AgCu(NH3)4(SCN)3 [C2/m] by r²SCAN+rVV10 → mean Bader basin volume (Ag) 22.5 Å³, mean Bader basin volume (Cu) 10.4 Å³, mean Bader basin volume (C) 10.4 Å³, mean Bader basin volume (N) 16.7 Å³, mean Bader basin volume (H) 3.3 Å³, mean Bader basin volume (S) 27.7 Å³
Li6CoCl8 Suzuki phase by r²SCAN+U (remark: without LO-TO splitting) → top optical phonon 403 cm⁻¹
InTiIrO5 [No. 2] by PET-MAD, harmonic, on a structure that the potential relaxed and DFT didn't → lowest optical phonon at Γ (negative if imaginary) by a learned potential 105 cm⁻¹, highest phonon at Γ without the LO shift by a learned potential 736 cm⁻¹, lowest phonon among the waves that double the cell (negative if imaginary) by a learned potential 57 cm⁻¹, most imaginary phonon (negative, or 0 if there is none) by a learned potential 0 cm⁻¹, top of the phonon spectrum by a learned potential 771 cm⁻¹, mean phonon frequency by a learned potential 366 cm⁻¹
Li2PtH2 [No. 71] by r²SCAN + SOC (remark: The undoped crystal's own electrons and holes change the coefficient by 10 μV/K or more up to 10²¹ per cm³ at 300 K, up to 10²¹ at 600 K and up to 10²¹ at 900 K, and the second set's often at heavier doping and lower temperature too. Those values hang on the overlap, and on giving electrons and holes the same relaxation time. r2SCAN can close a real gap. HSE06 gives these bands no gap) → undoped Seebeck coefficient (c, 300 K) -6 μV/K, undoped Seebeck coefficient (c, 600 K) -8 μV/K, undoped Seebeck coefficient (c, 900 K) -12 μV/K
BaB2S3O13 [No. 62] by r2SCAN → strongest infrared line 1039 cm-1, strongest infrared line's intensity 2880 km/mol, total infrared intensity 14250 km/mol, highest polar longitudinal frequency 1380 cm-1
Ti(10-11)/MgO2H2(0001) stack by r²SCAN+rVV10 with HSE06 band edges (remark: this method failed a lab check: a barrier's change between two metals on one substrate) → electron barrier 1.53 eV, hole barrier 5.02 eV
NaBaCuSe2 (103) surface [No. 70] by r2SCAN → surface energy 0.3 J/m²
TlMgSbBr6 [P312] by r2SCAN → mean electron mass 1.11 electron masses
BaSn3 [No. 194] by r2SCAN → plasma frequency 5.02 eV, rms Fermi velocity 8.59 ×10⁵ m/s, resistivity times mean free path 18.7 ×10⁻¹⁶ Ω m², lowest plasma frequency 2.56 eV, highest plasma frequency 7.91 eV, resistivity times mean free path along best axis 8.19 ×10⁻¹⁶ Ω m²
ZrVMo [No. 156] by PET-OMAD-S (machine-learned potential) → shear modulus (Hill average) 38.44 GPa, Young's modulus (Hill average) 106.3 GPa, elastic constant C11 200.6 GPa, elastic constant C12 158.5 GPa, elastic constant C13 114.7 GPa, elastic constant C33 188.6 GPa
Ca4BiSbS [I4mm] by r²SCAN+rVV10 → calculated least direct gap 1.23 eV, calculated band gap with spin-orbit coupling 0.79 eV
BiTeO4 [C2] by HSE06 → electronic permittivity 5.02, refractive index 2.24, birefringence 0.150, reflectance below the gap 0.147, electronic polarisability 11.5 Å³ per formula unit
CrCo2PdN [No. 123], +1.6% uniaxial deformation along [001] by PBEsol → reflectance at 589 nm 60.01 %, refractive index at 589 nm 2.987, extinction coefficient at 589 nm 3.739, refractive index at 193 nm 1.367, extinction coefficient at 193 nm 2.210
Ag3PO4 (silver phosphate) [No. 218], using the r²SCAN-relaxed structure by GLLB-SC → calculated least direct gap 1.42 eV
BaHfP2 [No. 166] by PBEsol → energy of formation -1.2 eV per atom
KTiIO6 [P312] by HSE06 → static permittivity 9
Ho3MnNi4Sb4 [No. 215] by r2SCAN (remark: 4f moments left out) → largest atomic moment 4.14 μB, magnetisation 0.20 T, size of the spin polarisation at Fermi level 61 %, lead of parallel spins over the best other order 35 meV per magnetic atom
Pt3Os gate on amorphous Al2O3 by r2SCAN (remark: a learned potential made the glass; this method failed a lab check: effective work function on HfO₂) → effective work function 5.18 eV
BaCaSn [No. 129] by r2SCAN → mean electron mass 0.22 electron masses
TeSe2 [P-3] by r²SCAN+rVV10 → density 5.70 g/cm³, energy above competing phases 10 meV/atom, cohesive energy 2.64 eV/atom
CsKO2Cl [No. 8] by SevenNet-0 (machine-learned potential) (remark: without LO-TO splitting) → top optical phonon 1125 cm⁻¹
Zr5AgBi3 [No. 193] by r2SCAN → mean Bader basin volume (Zr) 17.5 Å³, mean Bader basin volume (Ag) 22.6 Å³, mean Bader basin volume (Bi) 31.0 Å³
Ba2TaO3N [No. 71] by r2SCAN → mean Bader basin volume (Ba) 23.7 Å³, mean Bader basin volume (Ta) 9.3 Å³, mean Bader basin volume (O) 14.4 Å³, mean Bader basin volume (N) 13.6 Å³
RuTeSe [No. 43] by r2SCAN → energy above hull 72 meV/atom, cohesive energy 4.09 eV/atom, density 8.16 g/cm³, formation energy with spin-orbit coupling -0.383 eV/atom